DFT results

crystal & symmetry & method & total spin moment per formula unit [μB] \\
\hline
ScGeS & P4/nmm & r2SCAN meta-GGA & 0.00 \\